First-principles data

compound, space group, theory, result
cesium hexafluorobromate, #148, DFT-r2SCAN, quadrupole coupling size (Br) 3.15 MHz; highest NQR line (Br) 1.57 MHz; field gradient Vzz (F) 20.2 ×10²¹ V/m²; field gradient's asymmetry (F) 0.04
C15H10Br2O, #2, r2SCAN+rVV10, energy above hull 289 meV/atom; cohesive energy 5.12 eV/atom; density 1.90 g/cm³